Calculated properties

compound; symmetry; method; heat capacity at constant volume (50 K) [J/(mol K)]; heat capacity at constant volume (100 K) [J/(mol K)]; heat capacity at constant volume (200 K) [J/(mol K)]; heat capacity at constant volume (298 K) [J/(mol K)]; heat capacity at constant volume (600 K) [J/(mol K)]; heat capacity at constant volume (1000 K) [J/(mol K)]; lab value
monoclinic Na3LiZnTeO6; C2; r2SCAN meta-GGA; 26; 92; 190; 236; 281; 293; -
D019 MoCo3; -; r2SCAN meta-GGA; 12.8; 50.0; 82.4; 91.2; 97.6; 98.8; -
orthorhombic Y2HfO5; Cmcm; r2SCAN meta-GGA; 23.2; 66.4; 127.2; 157.6; 186.4; 194.4; -
monoclinic KLaSiS4; P21; r2SCAN+rVV10; 49.0; 95.9; 137.9; 154.7; 168.7; 172.2; -
BaPtGe3; I4mm; r2SCAN meta-GGA; 50.5; 94.0; 115.5; 120.5; 123.5; 124.5; -
tetragonal Ba2CuO2F2; I4/mmm; r2SCAN meta-GGA; 40.6; 95.2; 140.7; 156.8; 169.4; 172.9; -
tetragonal SmOBr; P4/nmm; r2SCAN+rVV10; 22.5; 41.4; 58.2; 65.4; 72.0; 73.8; -
altaite (PbTe); -; r2SCAN+rVV10; 36.0; 45.6; 48.8; 49.4; 49.8; 49.8; heat capacity 50.7 J/(mol K) (NaCl type, 300 K)
triclinic La6CrGe2S14; P1; r2SCAN meta-GGA; 147; 329; 481; 527; 561; 568; -
Ca2Ru2O7; Fd-3m; r2SCAN meta-GGA; 25; 85; 170; 213; 256; 267; -
hexagonal Fe3GaGe2; P6/mmm; r2SCAN meta-GGA; 28.2; 79.8; 124.2; 137.4; 146.4; 148.2; -
monoclinic SrCa4O5; C2/m; r2SCAN meta-GGA; 21; 90; 179; 213; 239; 246; -
cubic Sr4Bi6O19; I23; r2SCAN meta-GGA; 139; 287; 484; 586; 682; 708; -
cubic GeSi7; P-43m; r2SCAN meta-GGA; 21.6; 64.0; 129.6; 160.8; 188.8; 195.2; -
melilite-type Ba2CoGe2O7; -; r2SCAN+U; 58; 122; 196; 234; 278; 292; -
monoclinic Ba5SrS6; C2/m; r2SCAN+rVV10; 113; 215; 274; 287; 296; 298; -